First-principles data

MnAl10 (space group Fd-3m) | DFT (r2SCAN) (remark: metallic, and in good metals electrons carry most of the heat) | bulk modulus divided by modulus of rigidity 1.93 | compressional wave velocity 6.92 km s⁻¹ | transverse speed of sound 3.83 km s⁻¹ | average sound speed v_avg 4.27 km s⁻¹ | TD 499 K | minimal lattice thermal conductivity (k_min) 1.3 W/m·K
LaY3Mg (space group C2/m) | DFT (r2SCAN) (remark: metallic, and in good metals electrons carry most of the heat) | bulk modulus divided by modulus of rigidity 1.59 | compressional wave velocity 3.92 km s⁻¹ | transverse speed of sound 2.30 km s⁻¹ | average sound speed v_avg 2.55 km s⁻¹ | TD 237 K | minimal lattice thermal conductivity (k_min) 0.47 W/m·K
C8H10ClNO3 (space group P-1) | r2SCAN+rVV10 | bulk modulus divided by modulus of rigidity 2.48 | compressional wave velocity 4.43 km s⁻¹ | transverse speed of sound 2.27 km s⁻¹ | average sound speed v_avg 2.54 km s⁻¹ | TD 358 K | minimal lattice thermal conductivity (k_min) 1.1 W/m·K
Sn4AuAs2 (space group No. 2) | r2SCAN+rVV10 (remark: metallic, and in good metals electrons carry most of the heat) | bulk modulus divided by modulus of rigidity 3.51 | compressional wave velocity 3.24 km s⁻¹ | transverse speed of sound 1.47 km s⁻¹ | average sound speed v_avg 1.66 km s⁻¹ | TD 168 K | minimal lattice thermal conductivity (k_min) 0.40 W/m·K
Zn3Ca4Ge (space group No. 166) | DFT (r2SCAN) (remark: metallic, and in good metals electrons carry most of the heat) | bulk modulus divided by modulus of rigidity 1.70 | compressional wave velocity 4.40 km s⁻¹ | transverse speed of sound 2.53 km s⁻¹ | average sound speed v_avg 2.81 km s⁻¹ | TD 289 K | minimal lattice thermal conductivity (k_min) 0.63 W/m·K
SnHgAg2Se4 (space group No. 31) | r2SCAN+rVV10 | bulk modulus divided by modulus of rigidity 4.19 | compressional wave velocity 3.05 km s⁻¹ | transverse speed of sound 1.30 km s⁻¹ | average sound speed v_avg 1.47 km s⁻¹ | TD 145 K | minimal lattice thermal conductivity (k_min) 0.34 W/m·K
PtRhHfSc (space group No. 216) | DFT (r2SCAN) (remark: metallic, and in good metals electrons carry most of the heat) | bulk modulus divided by modulus of rigidity 4.20 | compressional wave velocity 4.25 km s⁻¹ | transverse speed of sound 1.81 km s⁻¹ | average sound speed v_avg 2.04 km s⁻¹ | TD 235 K | minimal lattice thermal conductivity (k_min) 0.65 W/m·K
Nb3C (space group No. 59) | DFT (r2SCAN) (remark: metallic, and in good metals electrons carry most of the heat) | bulk modulus divided by modulus of rigidity 2.26 | compressional wave velocity 6.44 km s⁻¹ | transverse speed of sound 3.40 km s⁻¹ | average sound speed v_avg 3.80 km s⁻¹ | TD 455 K | minimal lattice thermal conductivity (k_min) 1.2 W/m·K
O3-NaCrO2 (space group R-3m) | r2SCAN+U | bulk modulus divided by modulus of rigidity 1.49 | compressional wave velocity 7.70 km s⁻¹ | transverse speed of sound 4.58 km s⁻¹ | average sound speed v_avg 5.07 km s⁻¹ | TD 697 K | minimal lattice thermal conductivity (k_min) 2.0 W/m·K
Ru3Mo2V4 (space group No. 164) | DFT (r2SCAN) (remark: metallic, and in good metals electrons carry most of the heat) | bulk modulus divided by modulus of rigidity 2.61 | compressional wave velocity 6.49 km s⁻¹ | transverse speed of sound 3.27 km s⁻¹ | average sound speed v_avg 3.66 km s⁻¹ | TD 455 K | minimal lattice thermal conductivity (k_min) 1.3 W/m·K
IrMg6 (space group No. 63) | DFT (r2SCAN) (remark: metallic, and in good metals electrons carry most of the heat) | bulk modulus divided by modulus of rigidity 1.96 | compressional wave velocity 4.91 km s⁻¹ | transverse speed of sound 2.70 km s⁻¹ | average sound speed v_avg 3.01 km s⁻¹ | TD 329 K | minimal lattice thermal conductivity (k_min) 0.77 W/m·K
ZnY6S5 (space group No. 12) | DFT (r2SCAN) (remark: metallic, and in good metals electrons carry most of the heat) | bulk modulus divided by modulus of rigidity 1.59 | compressional wave velocity 5.72 km s⁻¹ | transverse speed of sound 3.34 km s⁻¹ | average sound speed v_avg 3.71 km s⁻¹ | TD 395 K | minimal lattice thermal conductivity (k_min) 0.88 W/m·K
Mn15Co4Ga (space group P4/mmm) | DFT (r2SCAN) (remark: metallic, and in good metals electrons carry most of the heat) | bulk modulus divided by modulus of rigidity 1.68 | compressional wave velocity 5.06 km s⁻¹ | transverse speed of sound 2.92 km s⁻¹ | average sound speed v_avg 3.24 km s⁻¹ | TD 407 K | minimal lattice thermal conductivity (k_min) 1.1 W/m·K
IrMn3Hf2 (space group No. 166) | DFT (r2SCAN) (remark: metallic, and in good metals electrons carry most of the heat) | bulk modulus divided by modulus of rigidity 1.57 | compressional wave velocity 4.56 km s⁻¹ | transverse speed of sound 2.68 km s⁻¹ | average sound speed v_avg 2.97 km s⁻¹ | TD 351 K | minimal lattice thermal conductivity (k_min) 0.87 W/m·K
Ni3Mn2Si (space group No. 194) | DFT (r2SCAN) (remark: metallic, and in good metals electrons carry most of the heat) | bulk modulus divided by modulus of rigidity 1.62 | compressional wave velocity 6.48 km s⁻¹ | transverse speed of sound 3.77 km s⁻¹ | average sound speed v_avg 4.18 km s⁻¹ | TD 545 K | minimal lattice thermal conductivity (k_min) 1.5 W/m·K
WCs2S4 (space group No. 62) | r2SCAN+rVV10 | bulk modulus divided by modulus of rigidity 1.84 | compressional wave velocity 2.66 km s⁻¹ | transverse speed of sound 1.49 km s⁻¹ | average sound speed v_avg 1.66 km s⁻¹ | TD 154 K | minimal lattice thermal conductivity (k_min) 0.31 W/m·K